Computed values

r²SCAN predicts that the (100) facet of Sr2PtIrO6 [No. 12] (top layer Sr, then O) (remark: The ionisation energy lies outside the usual range, so it may be wrong) has a site-projected magnetic moment of the outermost O atoms of 0.28 Bohr magnetons and a site-projected magnetic moment of the outermost Ir atoms of 0.92 Bohr magnetons.
r²SCAN predicts that the (110) facet of TiCoPtZn [No. 216] (top layer TiCoPtZn, then TiCoPtZn) has a site-projected magnetic moment of the outermost Co atoms of 1.67 Bohr magnetons.
r²SCAN gives the (10-10) facet of NbMn2 Laves phase (top layer Mn, then 2 Nb) a site-projected magnetic moment of the outermost Mn atoms of 3.95 Bohr magnetons.
r²SCAN gives the (110) facet of Ho2FeC4 [No. 72] (top layer Ho, then C) (remark: 4f moments left out) a site-projected magnetic moment of the outermost Fe atoms of 0.42 Bohr magnetons.
r²SCAN+U predicts that the (010) facet of Y5Co2O12 [No. 1] (top layer 2 Y, then 4 O) has a site-projected magnetic moment of the outermost Co atoms of 0.87 Bohr magnetons.
r²SCAN predicts that the (211) surface of HoCrB4 [Pbam] (ending in HoCrB4 over HoCrB4) (remark: 4f moments left out) has a site-projected magnetic moment of the outermost Cr atoms of 2.24 Bohr magnetons.
r²SCAN gives the (100) surface of Sc2IrO6 [P42/mnm] (ending in O over 2 O) a site-projected magnetic moment of the outermost Ir atoms of 0.95 Bohr magnetons.
r²SCAN+U+rVV10 predicts that the (11-1) facet of NiRe2O8 [No. 12] (top layer O, then O and O) has a site-projected magnetic moment of the outermost Ni atoms of 1.69 Bohr magnetons.
r²SCAN+rVV10 gives the (20-1) facet of MnNb2Te6 [No. 12] (top layer Te, then 2 Te) a site-projected magnetic moment of the outermost Mn atoms of 3.51 Bohr magnetons.
r²SCAN gives the (110) facet of Ruddlesden–Popper Sr4Ru3O10 [No. 64] (top layer O (out of RuO), then SrO2, Ru (out of RuO) and SrO2) a site-projected magnetic moment of the outermost Ru atoms of 1.09 Bohr magnetons.
r²SCAN predicts that the (100) facet of ε-Fe5Al8 (top layer 4 Al, then 2 Fe) has a site-projected magnetic moment of the outermost Fe atoms of 2.54 Bohr magnetons.
r²SCAN predicts that the (010) facet of CeNiGe2 [No. 63] (top layer Ge, then Ce) has a site-projected magnetic moment of the outermost Ce atoms of 0.89 Bohr magnetons.